1. La6NiOs2Br3 in No. 12: r²SCAN+rVV10 permittivity at 633 nm (ε1) 8.5, permittivity at 633 nm (ε2) 9.4
2. CsZnVP6O18 in No. 1: r²SCAN+U mean Bader charge (Cs) 0.94 e, mean Bader charge (Zn) 1.50 e, mean Bader charge (V) 2.10 e, mean Bader charge (P) 3.88 e, mean Bader charge (O) -1.55 e
3. Hf2Mn3Ni in No. 166: r2SCAN meta-GGA bulk modulus 113 GPa
4. La4Ni3Ir in No. 25: r2SCAN meta-GGA (remark: metallic, and in good metals electrons carry most of the heat) electronic thermal conductivity by Wiedemann Franz at 300 K 17 W/(m K), bulk over shear modulus 4.16, longitudinal sound speed 3.17 km/s, transverse sound speed 1.35 km/s, mean sound speed 1.53 km/s, Debye temperature 160 K, minimum lattice thermal conductivity 0.40 W/(m K)
5. Fm-3m LiCl(100) on I-42d CuGaS2(110): r²SCAN+rVV10 with HSE06 band edges valence offset (film less substrate) -2.69 eV, conduction offset (film less substrate) 3.02 eV
6. Mg4YSe5 in No. 139: PET-OMAD-S (machine-learned potential) elastic constant C44 28.04 GPa, Poisson's ratio (Hill average) 0.244, longitudinal speed of sound in a polycrystal 4.927 km/s, transverse speed of sound in a polycrystal 2.865 km/s, elastic Debye temperature 341.5 K
7. Tl4Nb4O13 in R3m: r2SCAN meta-GGA volume 14 Å³ per atom
8. HgZn2Se3 in No. 9: r2SCAN meta-GGA net magnetic moment 0.0 μB per atom
9. SmZn3P3 in P63/mmc: r2SCAN meta-GGA mean Bader charge (Sm) 1.73 e, mean Bader charge (Zn) 0.66 e, mean Bader charge (P) -1.24 e
10. LaRuAsN in P4/nmm: r2SCAN meta-GGA daylight through a 10 nm film 41 %, width of hyperbolic range 0.06 eV, mean interband ε2 from 800 to 2500 nm 1.2
11. AsTeSe3 in No. 11: r²SCAN+rVV10 volume 26 Å³ per atom
12. amorphous Sc2O3, N on O's site, mean over sites: r2SCAN meta-GGA (remark: the same calculation in HSE06 failed its lab check; a learned potential made the glass) transition level above valence band (+1/0) 1.32 eV, transition level above valence band (0/-1) 1.20 eV, transition level above valence band (+1/-1) 1.26 eV
13. InTa3N4 in No. 221: r2SCAN meta-GGA formation energy -0.5 eV per atom
14. RbLaVS4 in No. 2: r²SCAN+rVV10 electron density of states mass 3.7 m_e, effective density of conduction states at 300 K 1.8e+20 per cm³, distance to the next conduction band of its spin 0.01 eV, distance to the conduction bottom of the other spin 0.61 eV, hole mass 5.0 m_e, hole density of states mass 4.4 m_e
15. BiSb3Te6 in No. 160, electrons as charge carriers: r²SCAN + spin-orbit coupling (remark: The undoped crystal's own electrons and holes change the coefficient by 10 μV/K or more up to 10¹⁹ per cm³ at 300 K, up to 10¹⁹ at 600 K and up to 10²⁰ at 900 K, and the second set's often at heavier doping and lower temperature too. Those values, of which some even have their sign reversed, hang on the gap, and on giving electrons and holes the same relaxation time. r2SCAN usually makes a gap too narrow. HSE06 gives these bands a gap of 0.13 eV) Seebeck coefficient at 900 K (doping 1e+18 per cm³) 43 μV/K, Seebeck coefficient at 900 K (doping 1e+20 per cm³) -98 μV/K
16. Ta4InAlC2 in No. 187: r2SCAN meta-GGA plasma frequency 4.74 eV, rms Fermi velocity 5.80 ×10⁵ m/s, resistivity times mean free path 13.7 ×10⁻¹⁶ Ω m², lowest plasma frequency 2.52 eV, highest plasma frequency 5.52 eV, resistivity times mean free path along best axis 10.3 ×10⁻¹⁶ Ω m²
17. CuPt-ordered InGaP2 in R3m, electrons: r²SCAN + spin-orbit coupling Seebeck coefficient at 300 K (doping 1e+18 per cm³) -226 μV/K, Seebeck coefficient at 300 K (doping 1e+19 per cm³) -81 μV/K, Seebeck coefficient at 300 K (doping 1e+20 per cm³) -41 μV/K
18. trigonal La2O2Se(01-11) contacted by fcc Au(111): r²SCAN+rVV10 with HSE06 band edges (remark: this method failed a lab check: a barrier's change between two metals on one substrate) electron barrier 1.93 eV, hole barrier 1.33 eV
19. Pt2CuGe in No. 123: r2SCAN meta-GGA interband ε2 (0.5 eV) 19, interband ε2 (0.75 eV) 14, interband ε2 (1 eV) 15, interband ε2 (1.25 eV) 16, interband ε2 (1.5 eV) 16, interband ε2 (2 eV) 18
20. Zr2O in No. 162: r2SCAN meta-GGA permittivity at 633 nm (ε1) 6.6, permittivity at 633 nm (ε2) 19
21. BaSr3Mg2As4 in No. 8: r2SCAN meta-GGA lowest optical phonon at the zone centre (negative if imaginary) 68.71 cm⁻¹, mean electronic relative permittivity 7.611, long-wavelength refractive index (mean over directions) 2.759
22. hexagonal VB2(10-11)/trigonal CaCd2As2(0001) junction: r²SCAN+rVV10 shortest distance across 2.16 Å, interface dipole 1.12 eV
23. In2GeTe in No. 122: r2SCAN meta-GGA net magnetic moment 0.0 μB per atom
24. zinc blende boron monophosphide in No. 216, V_{P} defect, in the growth that favours it most: r²SCAN with HSE06 band edges (remark: further charges may be stable) formation energy with Fermi level at valence band top (charge +1) 4.03 eV, formation energy with Fermi level at valence band top (charge 0) 5.00 eV, formation energy with Fermi level at valence band top (charge -1) 5.79 eV, formation energy with Fermi level at valence band top (charge -2) 7.29 eV, formation energy with Fermi level at valence band top (charge -3) 9.67 eV
25. LaZn2AsN in No. 63: r2SCAN meta-GGA quadrupole coupling size (Zn) 20.0 MHz, highest NQR line (Zn) 5.97 MHz, field gradient Vzz (As) -17.7 ×10²¹ V/m², field gradient's asymmetry (As) 0.94, quadrupole coupling size (As) 133 MHz, highest NQR line (As) 75.8 MHz
26. MgGa2Sn in P4/mmm: r2SCAN meta-GGA (remark: metallic, and in good metals electrons carry most of the heat) bulk over shear modulus 5.92, longitudinal sound speed 3.41 km/s, transverse sound speed 1.27 km/s, mean sound speed 1.44 km/s, Debye temperature 156 K, minimum lattice thermal conductivity 0.44 W/(m K)
27. Hf2Ni2GaSb in No. 122: r2SCAN meta-GGA nearest neighbours (Hf–Ni) 2.53 Å, nearest neighbours (Ni–Ga) 2.58 Å, nearest neighbours (Ni–Sb) 2.58 Å
28. Na3LiNp2O6 in No. 12: r²SCAN+U sizes of spin moments (with spin-orbit coupling, Np) 2.48 μB, net spin moment (with spin-orbit coupling) 5.73 μB per formula unit
29. (1 0 0)-oriented cristobalite-type boron arsenate surface: r2SCAN meta-GGA surface energy 0.7 J/m²
30. C5H4N4O in P21/c: r²SCAN+rVV10 formation energy 0.1 eV per atom
31. Bi2MgTe4 in No. 166: HSE06 + spin-orbit coupling undoped conductivity over relaxation time (300 K) 0.0016 ×10¹⁸ per Ω m s, undoped conductivity over relaxation time (600 K) 0.11 ×10¹⁸ per Ω m s, undoped conductivity over relaxation time (900 K) 0.56 ×10¹⁸ per Ω m s
32. PrErH2Cl4 in No. 187, Zr_{Pr} defect: r²SCAN+rVV10 with HSE06 band edges unpaired electrons outside 4f shells (charge +1) 0.00, unpaired electrons outside 4f shells (charge 0) 1